compound	space group	system	functional	static relative permittivity
Cu$_2$ZnSiSe$_4$	I$\bar{4}$2m, #121	-	r2SCAN meta-GGA	10.7
NiGa$_2$Cl$_8$	C2/c, #15	-	r2SCAN+U+rVV10 and HSE06	4.4
CsLiZnO2	I-4m2	-	DFT (PBEsol)	14.7
RbCdSbBr3Cl3	P1	-1.6% uniaxial strain along [100]	DFT (PBEsol)	10.9
La$_4$Sc$_3$AlO$_{12}$	P2$_1$/c, #14	-	r2SCAN meta-GGA	29.2
Ta$_2$VO$_6$	P4$_2$/mnm, #136	-	r2SCAN+U and HSE06	27.6
CsPb2F5	I4/mmm	+1.6% uniaxial strain along [100], other dimensions held	DFT (PBEsol)	22.9
CsCuSe	Cmcm, #63	-2.4% uniaxial strain along [100]	r2SCAN meta-GGA	6.8
Be$_2$TeSe	I$\bar{4}$2d, #122	-	r2SCAN meta-GGA	8.0
K$_2$Mg(H$_2$P$_2$O$_7$)$_2$·2H$_2$O	P$\bar{1}$, #2	-	r2SCAN meta-GGA	5.5
Mg$_2$Zn$_4$Se$_5$Te	P3, #143	-	r2SCAN meta-GGA	8.7
MgZnSeS	R3m, #160	-	r2SCAN meta-GGA	7.8